- ScMg2Ag8 (space group C2/m): DFT-r2SCAN imaginary dielectric function ε$_2$ (interband only) at 0.5 eV 69, imaginary dielectric function ε$_2$ (interband only) at 0.75 eV 54, imaginary dielectric function ε$_2$ (interband only) at 1 eV 47, imaginary dielectric function ε$_2$ (interband only) at 1.25 eV 42, imaginary dielectric function ε$_2$ (interband only) at 1.5 eV 30, imaginary dielectric function ε$_2$ (interband only) at 2 eV 17
- La2MgAl3 (space group P63/mmc): DFT-r2SCAN imaginary dielectric function ε$_2$ (interband only) at 0.5 eV 63, imaginary dielectric function ε$_2$ (interband only) at 0.75 eV 54, imaginary dielectric function ε$_2$ (interband only) at 1 eV 43, imaginary dielectric function ε$_2$ (interband only) at 1.25 eV 38, imaginary dielectric function ε$_2$ (interband only) at 1.5 eV 31, imaginary dielectric function ε$_2$ (interband only) at 2 eV 30
- Y2Ir5Zn5 (space group Pmmm): DFT-r2SCAN imaginary dielectric function ε$_2$ (interband only) at 3 eV 10, imaginary dielectric function ε$_2$ (interband only) at 5 eV 7.3
- Zr$_5$Ga$_2$Sb (space group I4/mcm, No. 140): DFT-r2SCAN imaginary dielectric function ε$_2$ (interband only) at 0.5 eV 76, imaginary dielectric function ε$_2$ (interband only) at 0.75 eV 41, imaginary dielectric function ε$_2$ (interband only) at 1 eV 27, imaginary dielectric function ε$_2$ (interband only) at 1.25 eV 20, imaginary dielectric function ε$_2$ (interband only) at 1.5 eV 18, imaginary dielectric function ε$_2$ (interband only) at 2 eV 14
- Mg$_8$RuPt$_2$ (space group Immm, No. 71): DFT-r2SCAN imaginary dielectric function ε$_2$ (interband only) at 3 eV 12, imaginary dielectric function ε$_2$ (interband only) at 5 eV 4.6
- YMg$_5$ (space group P$\bar{6}$2m, No. 189): DFT-r2SCAN imaginary dielectric function ε$_2$ (interband only) at 3 eV 7.6, imaginary dielectric function ε$_2$ (interband only) at 5 eV 1.9
- La$_2$AuAl (space group P2$_1$/m, No. 11): DFT-r2SCAN imaginary dielectric function ε$_2$ (interband only) at 0.5 eV 54, imaginary dielectric function ε$_2$ (interband only) at 0.75 eV 40, imaginary dielectric function ε$_2$ (interband only) at 1 eV 35, imaginary dielectric function ε$_2$ (interband only) at 1.25 eV 32, imaginary dielectric function ε$_2$ (interband only) at 1.5 eV 26, imaginary dielectric function ε$_2$ (interband only) at 2 eV 19
- Ba$_4$CaNb$_3$O$_{12}$ (space group Im$\bar{3}$m, No. 229): DFT-r2SCAN imaginary dielectric function ε$_2$ (interband only) at 3 eV 0.03, imaginary dielectric function ε$_2$ (interband only) at 5 eV 4.1
- LaYMgAg (space group F-43m): DFT-r2SCAN imaginary dielectric function ε$_2$ (interband only) at 3 eV 10, imaginary dielectric function ε$_2$ (interband only) at 5 eV 6.8
- Ti$_2$AgAl (space group P4/mmm, No. 123): DFT-r2SCAN imaginary dielectric function ε$_2$ (interband only) at 3 eV 12, imaginary dielectric function ε$_2$ (interband only) at 5 eV 7.8
- TiNbC (space group P3m1): DFT-r2SCAN imaginary dielectric function ε$_2$ (interband only) at 0.5 eV 38, imaginary dielectric function ε$_2$ (interband only) at 0.75 eV 38, imaginary dielectric function ε$_2$ (interband only) at 1 eV 34, imaginary dielectric function ε$_2$ (interband only) at 1.25 eV 28, imaginary dielectric function ε$_2$ (interband only) at 1.5 eV 21, imaginary dielectric function ε$_2$ (interband only) at 2 eV 21
- HfGa12 (space group Im-3): DFT-r2SCAN imaginary dielectric function ε$_2$ (interband only) at 0.5 eV 148, imaginary dielectric function ε$_2$ (interband only) at 0.75 eV 115, imaginary dielectric function ε$_2$ (interband only) at 1 eV 117, imaginary dielectric function ε$_2$ (interband only) at 1.25 eV 98, imaginary dielectric function ε$_2$ (interband only) at 1.5 eV 72, imaginary dielectric function ε$_2$ (interband only) at 2 eV 36
- La$_2$IrGa$_2$ (space group C2/m, No. 12): DFT-r2SCAN imaginary dielectric function ε$_2$ (interband only) at 0.5 eV 72, imaginary dielectric function ε$_2$ (interband only) at 0.75 eV 45, imaginary dielectric function ε$_2$ (interband only) at 1 eV 34, imaginary dielectric function ε$_2$ (interband only) at 1.25 eV 27, imaginary dielectric function ε$_2$ (interband only) at 1.5 eV 23, imaginary dielectric function ε$_2$ (interband only) at 2 eV 14
- Y$_2$Zn$_2$Si$_3$ (space group Cmcm, No. 63): DFT-r2SCAN imaginary dielectric function ε$_2$ (interband only) at 0.5 eV 94, imaginary dielectric function ε$_2$ (interband only) at 0.75 eV 63, imaginary dielectric function ε$_2$ (interband only) at 1 eV 50, imaginary dielectric function ε$_2$ (interband only) at 1.25 eV 36, imaginary dielectric function ε$_2$ (interband only) at 1.5 eV 31, imaginary dielectric function ε$_2$ (interband only) at 2 eV 23
- PdIn$_4$Ga (space group I4$_1$/amd, No. 141): DFT-r2SCAN imaginary dielectric function ε$_2$ (interband only) at 0.5 eV 89, imaginary dielectric function ε$_2$ (interband only) at 0.75 eV 53, imaginary dielectric function ε$_2$ (interband only) at 1 eV 32, imaginary dielectric function ε$_2$ (interband only) at 1.25 eV 27, imaginary dielectric function ε$_2$ (interband only) at 1.5 eV 32, imaginary dielectric function ε$_2$ (interband only) at 2 eV 30
- LaSn$_2$Bi (space group P4/mmm, No. 123): r2SCAN+rVV10 imaginary dielectric function ε$_2$ (interband only) at 0.5 eV 98, imaginary dielectric function ε$_2$ (interband only) at 0.75 eV 53, imaginary dielectric function ε$_2$ (interband only) at 1 eV 28, imaginary dielectric function ε$_2$ (interband only) at 1.25 eV 24, imaginary dielectric function ε$_2$ (interband only) at 1.5 eV 23, imaginary dielectric function ε$_2$ (interband only) at 2 eV 20
- YbPtGa (space group Pnma): DFT-r2SCAN imaginary dielectric function ε$_2$ (interband only) at 3 eV 8.9, imaginary dielectric function ε$_2$ (interband only) at 5 eV 6.0
- Sc$_2$MgZn (space group P4/mmm, No. 123): DFT-r2SCAN imaginary dielectric function ε$_2$ (interband only) at 3 eV 7.4, imaginary dielectric function ε$_2$ (interband only) at 5 eV 8.4
- Ir5In7 (space group I4mm): DFT-r2SCAN imaginary dielectric function ε$_2$ (interband only) at 0.5 eV 70, imaginary dielectric function ε$_2$ (interband only) at 0.75 eV 51, imaginary dielectric function ε$_2$ (interband only) at 1 eV 35, imaginary dielectric function ε$_2$ (interband only) at 1.25 eV 28, imaginary dielectric function ε$_2$ (interband only) at 1.5 eV 25, imaginary dielectric function ε$_2$ (interband only) at 2 eV 17
- SrGa$_4$Al$_3$ (space group P4/mmm, No. 123): DFT-r2SCAN imaginary dielectric function ε$_2$ (interband only) at 3 eV 21, imaginary dielectric function ε$_2$ (interband only) at 5 eV 4.6
- Cu$_2$PdAl (space group F$\bar{4}$3m, No. 216): DFT-r2SCAN imaginary dielectric function ε$_2$ (interband only) at 3 eV 4.2, imaginary dielectric function ε$_2$ (interband only) at 5 eV 6.2
- BaMg$_2$Au$_4$Zn (space group R$\bar{3}$m, No. 166): DFT-r2SCAN imaginary dielectric function ε$_2$ (interband only) at 3 eV 6.4, imaginary dielectric function ε$_2$ (interband only) at 5 eV 4.1
- Fe$_2$CoRh (space group P4/mmm, No. 123): DFT-r2SCAN imaginary dielectric function ε$_2$ (interband only) at 0.5 eV 31, imaginary dielectric function ε$_2$ (interband only) at 0.75 eV 21, imaginary dielectric function ε$_2$ (interband only) at 1 eV 17, imaginary dielectric function ε$_2$ (interband only) at 1.25 eV 19, imaginary dielectric function ε$_2$ (interband only) at 1.5 eV 30, imaginary dielectric function ε$_2$ (interband only) at 2 eV 21
- Hf$_4$BiAsP$_2$ (space group P$\bar{6}$m2, No. 187): DFT-r2SCAN imaginary dielectric function ε$_2$ (interband only) at 0.5 eV 60, imaginary dielectric function ε$_2$ (interband only) at 0.75 eV 44, imaginary dielectric function ε$_2$ (interband only) at 1 eV 35, imaginary dielectric function ε$_2$ (interband only) at 1.25 eV 30, imaginary dielectric function ε$_2$ (interband only) at 1.5 eV 25, imaginary dielectric function ε$_2$ (interband only) at 2 eV 15
- Sr$_2$ZnGa$_4$Al$_3$ (space group P$\bar{4}$m2, No. 115): DFT-r2SCAN imaginary dielectric function ε$_2$ (interband only) at 3 eV 22, imaginary dielectric function ε$_2$ (interband only) at 5 eV 4.7
- Zr$_3$IrPtAuZn$_3$ (space group P$\bar{6}$, No. 174): DFT-r2SCAN imaginary dielectric function ε$_2$ (interband only) at 3 eV 13, imaginary dielectric function ε$_2$ (interband only) at 5 eV 10
- Sc2Pd (space group Pnma): DFT-r2SCAN imaginary dielectric function ε$_2$ (interband only) at 3 eV 11, imaginary dielectric function ε$_2$ (interband only) at 5 eV 8.1
- Ca2Au15Bi2 (space group R-3m): DFT-r2SCAN imaginary dielectric function ε$_2$ (interband only) at 3 eV 8.4, imaginary dielectric function ε$_2$ (interband only) at 5 eV 5.1
- Ti$_3$Rh$_2$ (space group P4/mmm, No. 123): DFT-r2SCAN imaginary dielectric function ε$_2$ (interband only) at 3 eV 20, imaginary dielectric function ε$_2$ (interband only) at 5 eV 12
- La$_3$In$_2$Al$_4$ (space group C2/m, No. 12): DFT-r2SCAN imaginary dielectric function ε$_2$ (interband only) at 0.5 eV 13, imaginary dielectric function ε$_2$ (interband only) at 0.75 eV 11, imaginary dielectric function ε$_2$ (interband only) at 1 eV 16, imaginary dielectric function ε$_2$ (interband only) at 1.25 eV 22, imaginary dielectric function ε$_2$ (interband only) at 1.5 eV 22, imaginary dielectric function ε$_2$ (interband only) at 2 eV 16
- La$_6$AsSe$_2$S$_3$ (space group C2/m, No. 12): r2SCAN+rVV10 imaginary dielectric function ε$_2$ (interband only) at 0.5 eV 63, imaginary dielectric function ε$_2$ (interband only) at 0.75 eV 13, imaginary dielectric function ε$_2$ (interband only) at 1 eV 5.6, imaginary dielectric function ε$_2$ (interband only) at 1.25 eV 3.0, imaginary dielectric function ε$_2$ (interband only) at 1.5 eV 1.9, imaginary dielectric function ε$_2$ (interband only) at 2 eV 1.7
- Ti$_2$S (space group Pnnm, No. 58): DFT-r2SCAN imaginary dielectric function ε$_2$ (interband only) at 0.5 eV 66, imaginary dielectric function ε$_2$ (interband only) at 0.75 eV 51, imaginary dielectric function ε$_2$ (interband only) at 1 eV 35, imaginary dielectric function ε$_2$ (interband only) at 1.25 eV 31, imaginary dielectric function ε$_2$ (interband only) at 1.5 eV 28, imaginary dielectric function ε$_2$ (interband only) at 2 eV 22